First-principles data

compound; space group; theory; remark; total magnetic moment per formula unit [μB]
PdBi; P63/mmc; r2SCAN meta-GGA; -; 0.00
MnO2; P2/m; DFT (PBE); -; 0.00
Sc4Zn3Ge; R-3m; r2SCAN meta-GGA; -; 0.00
Cu2AlBS4; I-42m; HSE06 hybrid DFT; -; 0.00
NaBaO(OH); P21; r2SCAN+rVV10; -; 0.00
La7PdNb24O72; P1; r2SCAN meta-GGA; the magnetic order is undecided; 1.00
Fe2Ni9Si; P4/mmm; optB88-vdW; another spin order may be lower; 9.54
VSe; P63/mmc; r2SCAN meta-GGA; not the ground state; 2.99